DFT results

monoclinic Ac1 Al1 Cl6 (space group No. 5) by r2SCAN+rVV10 → unit cell volume 962.9 Å³, number of formula units Z 4
cubic O7 Pb2 Y2 (space group No. 227) by r²SCAN → volume of the unit cell 1215 Å³, number of formula units Z 8, volume per atom 13.81 Å³
rhombohedral Cl8 Rb3 Tl3 Zn1 (space group No. 166) by r2SCAN+rVV10 → volume of the conventional unit cell (hexagonal axes, Z = 3) 1523 Å³
rhombohedral Co9 Mg2 Y1 (space group No. 166) by r²SCAN → unit cell volume (hexagonal axes) 486.4 Å³, number of atoms in the cell 36, volume per atom 13.51 Å³